{"formula": "orthorhombic CrVTe4", "sg": "Pnma", "xc": "r²SCAN+rVV10", "volume of the conventional unit cell [Å³]": 622.1, "number of formula units Z": 4}
{"formula": "CaLaCo2Ru2", "sg": "Imm2", "xc": "GGA-PBEsol", "cell volume (12 atoms) [Å³]": 199.0}
{"formula": "BaMgO2", "sg": "Pmma", "xc": "r²SCAN", "remark": "doubtful: two programs disagree under PBEsol", "cell volume V (8 atoms) [Å³]": 149.5}
{"formula": "monoclinic BaAg2SiTe3Se", "sg": "Cm", "xc": "SevenNet-l3i5 (machine-learned potential)", "volume of the conventional unit cell [Å³]": 505.9, "number of atoms in the cell": 16}
{"formula": "Zr2CoNiGe2", "sg": "Pmc21", "xc": "r²SCAN", "unit cell volume [Å³]": 185.3, "number of formula units Z": 2}
{"formula": "monoclinic In3Ga3S2Se4", "sg": "Cm", "xc": "DFT-LDA", "volume of the conventional unit cell (Z = 2) [Å³]": 595.7, "volume per atom [Å³]": 24.82}
{"formula": "orthorhombic RbCeHgO3", "sg": "Cmmm", "xc": "r²SCAN", "unit cell volume [Å³]": 541.4, "number of atoms in the cell": 24}
{"formula": "trigonal Cd5ZnSe2Te4", "sg": "P3m1", "xc": "GGA-PBEsol", "cell volume [Å³]": 372.5, "number of atoms in the cell": 12, "volume per atom [Å³]": 31.04}